Simulation summary

With DFT-LDA, we obtain for wurtzite CdSe a volume of the conventional unit cell (Z = 2) of 110.2 Å³.
With DFT (PBEsol), we obtain for RuMoTaHf (P4mm) a volume of the conventional unit cell of 65.90 Å³ and a number of atoms in the cell of 4.
Calculations on Sr3P4 (Fdd2) with DFT (PBEsol) yield a volume of the conventional unit cell (Z = 8) of 1411 Å³.
With rev-vdW-DF2, we obtain for Sn$_4$Ti$_3$Ge$_2$F$_{24}$ (C2) a volume of the conventional unit cell (Z = 2) of 999.9 Å³.
With r2SCAN+rVV10, we obtain for C11H13Cl2N3OPt (P-1) a volume of the conventional unit cell (Z = 2) of 659.1 Å³.
Calculations on PtTa$_5$ (Cmmm) with HSE06 hybrid DFT yield a volume of the conventional unit cell (12 atoms) of 208.8 Å³ and a volume per atom of 17.40 Å³.
With DFT (PBE), we obtain for tetragonal ZnF$_2$ a volume of the conventional unit cell (Z = 2) of 73.83 Å³.
With SCAN+rVV10, we obtain for BiAgRb$_2$F$_6$ (Fm-3m) a volume of the conventional unit cell of 773.0 Å³ and a number of formula units Z of 4.
Calculations on LaSb$_2$ (C2/m) with r2SCAN meta-GGA yield a volume of the conventional unit cell (12 atoms) of 365.3 Å³ and a volume per atom of 30.44 Å³.
With PET-OMat-S (machine-learned potential), we obtain for AlGa$_2$AsSb$_2$ (Imm2) a volume of the conventional unit cell (12 atoms) of 333.2 Å³.
With DFT (PBEsol), we obtain for PdPtHf$_2$ (Amm2) a volume of the conventional unit cell of 145.7 Å³ and a number of formula units Z of 2.
With PET-OMat-S (machine-learned potential), we obtain for PbMnIn$_2$Te$_4$ (I-42m) a volume of the conventional unit cell of 502.8 Å³, a number of atoms in the cell of 16 and a volume per atom of 31.42 Å³.